Mn$_{2}$Sr$_{2}$O$_{5}$ (space group P4/mmm) was studied in r2SCAN+U, where its total magnetic moment per atom equals 0.00 μB/atom.
PtNi$_{2}$ (space group P-1) was studied in DFT-r2SCAN, where its Drude plasma energy ħΩ_p equals 5.17 eV, its rms band velocity at the Fermi level equals 3.28 ×10⁵ m/s, its product of resistivity and mean free path equals 7.66 ×10⁻¹⁶ Ω m², its lowest free-carrier plasma energy equals 4.98 eV, its maximum plasma frequency equals 5.38 eV and its electrical resistivity times electron mean free path (ρ·λ) for transport along the best axis equals 7.32 ×10⁻¹⁶ Ω m².
Within r2SCAN+rVV10, Cs2As3 (space group Fmmm) is found to have a formation energy from the elements of -0.59 eV per atom.
Within DFT-r2SCAN, wurtzite-derived zinc antimony nitride (space group Cmc2$_{1}$) (remark: doubtful) is found to have a ⟨ε$_{∞}$⟩ of 7.391 and a n$_{avg}$ (long-wavelength limit, mean over directions) of 2.719.
Within DFT-r2SCAN, W-site Re (ReW) in Al$_{2}$WTi$_{3}$ (space group P4/mmm) (1 in 4) is found to have a lattice parameter a of 3.230 Å, a c-axis lattice parameter of 9.197 Å, a mean distance between the dopant and its 14 nearest neighbours of 2.892 Å and a relative variation of the volume per atom of -0.667 %.
Within DFT-r2SCAN, SnSiO$_{3}$ (space group P2/c) is found to have a cell volume per atom of 14.9 Å³ per atom.
Within DFT-PBEsol, ordered In$_{0.75}$Al$_{0.25}$Sb (space group Pm) is found to have a minimum optical phonon frequency ω$_{min}$ at the Γ point (imaginary modes negative) of 29.16 1/cm.
Within r2SCAN+U, Sn$_{2}$FeCaO$_{6}$ (space group P4$_{2}$/nmc) (at 300 K) is found to have a phonon frequency at 50% of cumulative κ$_{lat}$ (grain size 100 nm) of 83 1/cm and a phonon frequency at 90% of cumulative κ$_{lat}$ (grain size 100 nm) of 318 1/cm.
Within DFT-r2SCAN, L12 Ni$_{3}$V is found to have a minimum optical phonon frequency ω$_{min}$ at the Γ point (imaginary modes negative) of 206.0 1/cm.
Within r2SCAN with HSE06 band edges, O-site Cl (ClO) in tilasite (CaMgAsO$_{4}$F) (site 8f at 0.18 0.44 0.92) is found to have a trap level E$_{t}$ − E$_{v}$ (+/-) of 4.11 eV and a trap depth E$_{c}$ − E$_{t}$ (+/-) of 2.21 eV.
Co6SiGe2 (space group P-62m) was studied in MACE-MPA-0 (machine-learned potential), where its formation energy from the elements equals -0.19 eV per atom.
Within DFT-r2SCAN, UTm$_{2}$Ca$_{3}$N$_{6}$ (space group C2/m) is found to have an effective hole mass along a direction 9° from the a axis of 3.3 mₑ, a valence-band hole effective mass at an angle of 9° to the reciprocal axis c* of 4.0 mₑ and an effective hole mass parallel to b of 6.1 mₑ.
OsScO$_{4}$ (space group I4$_{1}$md) (transition: Néel) was studied in HSE06 fit to orders, where its Néel temperature in the mean-field approximation from a fit to HSE06 energies of magnetic configurations equals 541 K, its Curie-Weiss temperature from HSE06 energy mapping equals -801 K, its magnon bandwidth from HSE06 energy mapping equals 96 meV and its magnon speed from a fit to HSE06 energies of magnetic configurations equals 27.8 km/s.
Ti2CuAl3 (space group R-3m) (+2.25% biaxial strain in the (11-20) plane) was studied in DFT-r2SCAN, where its minimum optical phonon frequency ω$_{min}$ at the Γ point (imaginary modes negative) equals 119.0 1/cm.
Bi$_{2}$PtBa (space group Cmcm) was studied in r2SCAN+rVV10, where its N(E$_{F}$) with SOC equals 0.36 per eV per atom.
Within DFT-r2SCAN, CuS on 3C-SiC(001) is found to have an interfacial energy γ of 0.73 J/m².
Within DFT-HSE06, Ac3Cu2AlO9 (space group P-3m1) is found to have a calculated band gap of 1.81 eV.
ScRhIn (space group P-62m) was studied in DFT-r2SCAN, where its mean Sc Bader volume equals 11.3 Å3, its mean Rh Bader volume equals 23.6 Å3 and its mean In Bader volume equals 20.8 Å3.
platinum manganese (space group P4/mmm) was studied in DFT-r2SCAN, where its thermal pressure coefficient along the a axis at 300 K equals 5.7 MPa/K, its thermal pressure coefficient along the b axis at 300 K equals 5.7 MPa/K and its temperature derivative of thermal pressure in the c direction at 300 K equals 5.2 MPa/K.
GaCu$_{2}$Ac$_{3}$O$_{9}$ (space group P-3m1) was studied in DFT-r2SCAN, where its DOS effective mass m$_{d}$* of the conduction band equals 1.4 mₑ, its N$_{c}$ at 300 K equals 4e+19 per cm³, its energy offset of the next same-spin conduction band equals 0.86 eV, its valence-band hole effective mass equals 0.96 mₑ, its m$_{h}$* (DOS) equals 1.6 mₑ and its effective density of states in the valence band at 300 K equals 5.2e+19 per cm³.
Within r2SCAN+rVV10, SnGa$_{2}$Sb (space group I-42d) is found to have a wavelength of the reflectance dip of 710 nm and a reflectance at the dip of 26 %.
PtCaSi$_{3}$ (space group I4mm) was studied in DFT-r2SCAN, where its highest Γ-point phonon frequency without LO–TO splitting equals 396 1/cm, its min. optical phonon freq. equals 127 1/cm and its frequency of Ca vibrating in phase with its periodic images equals 163.1 1/cm.
Co3MoN4 (space group I-42m) was studied in DFT-r2SCAN, where its incompressibility equals 127 GPa.
SrYSi2 (space group Amm2) was studied in DFT-r2SCAN, where its largest on-site spin moment (sphere-integrated) equals 0.12 Bohr magnetons.